Computed values

Formula  Space group  Functional  Result
petříčekite (copper diselenide)  -  LDA  volume of the unit cell 109.7 Å³; number of formula units Z 2; volume per atom 18.28 Å³
Cs5Am2S4ICl8  Immm  r²SCAN+rVV10  unit cell volume (Z = 2) 1342 Å³
TiNb4Be2Si  I4/mcm  r2SCAN  conventional cell volume (Z = 4) 477.8 Å³; volume per atom 14.93 Å³
ordered Hf0.5Zr0.5O2  P2_1/m  PET-MAD-S 1.6 (machine-learned potential)  conventional cell volume 250.9 Å³; number of atoms in the cell 12
Ga3PAs2  Imm2  MACE-MPA-0 (machine-learned potential)  unit cell volume (Z = 2) 271.6 Å³
ordered MoSe1.25S0.75  Cm  rev-vdW-DF2  cell volume V (24 atoms) 470.9 Å³
BePt3Pd3Sb2  P-62m  LDA  unit cell volume (9 atoms) 137.2 Å³
Sn3Nb2S10  C2/m  r²SCAN+D3(BJ)  volume of the conventional unit cell (Z = 2) 673.3 Å³